DFT (PBEsol) gives AsF4Rb (#5) a Voigt–Reuss–Hill shear modulus of 4.94 GPa, a Hill-averaged Young's modulus of 13.41 GPa, a ν_H of 0.356, a v_L (polycrystal) of 2.529 km/s and an aggregate shear-wave velocity V_S of 1.196 km/s. PET-OMAD-S (machine-learned potential) gives LuZnAl (Imma) a Voigt–Reuss–Hill shear modulus of 51.76 GPa, a Hill-averaged Young's modulus of 128.3 GPa, a ν_H of 0.239, a v_L (polycrystal) of 4.285 km/s, an aggregate shear-wave velocity V_S of 2.508 km/s and a θ_D from elastic constants of 316.0 K. PET-MAD-S 1.6 (machine-learned potential) gives TiRu2Al3 intermetallic (#6) a Voigt–Reuss–Hill shear modulus of 81.24 GPa, a Hill-averaged Young's modulus of 204.0 GPa, a ν_H of 0.255, a v_L (polycrystal) of 6.293 km/s, an aggregate shear-wave velocity V_S of 3.607 km/s and a θ_D from elastic constants of 487.4 K. SevenNet-l3i5 (machine-learned potential) predicts that AsBa2O7Sb (#74) has a Voigt–Reuss–Hill shear modulus of 72.25 GPa, a Hill-averaged Young's modulus of 180.8 GPa, a highest zone-center phonon frequency of the computed cell of 712.5 1/cm, a ν_H of 0.251, a v_L (polycrystal) of 5.986 km/s and an aggregate shear-wave velocity V_S of 3.451 km/s. r²SCAN+D3(BJ) gives SSb2Se2 (#12) a Voigt–Reuss–Hill shear modulus of 22.33 GPa, a Hill-averaged Young's modulus of 55.39 GPa and a ν_H of 0.240. PBE0 gives VInF3 (vanadium indium fluoride) (#221) a Voigt–Reuss–Hill shear modulus of 28.88 GPa, a Hill-averaged Young's modulus of 76.64 GPa, a maximum site-projected spin moment of 2.450 μ_B and a ν_H of 0.327. PET-OMAD-S (machine-learned potential) predicts that ordered In0.4Ga0.6As0.8Sb0.2 (#160) has a Voigt–Reuss–Hill shear modulus of 26.27 GPa, a Hill-averaged Young's modulus of 67.59 GPa, a C11 of 87.03 GPa, a C12 of 33.74 GPa, a C13 of 31.38 GPa and a C33 of 109.2 GPa. SevenNet-0 (machine-learned potential) predicts that ordered Zr0.5Ti0.5PtPd2 (#123) has a Voigt–Reuss–Hill shear modulus of 54.21 GPa, a Hill-averaged Young's modulus of 148.7 GPa, a C11 of 292.3 GPa, a C12 of 143.6 GPa, a C13 of 155.6 GPa and a C33 of 243.9 GPa.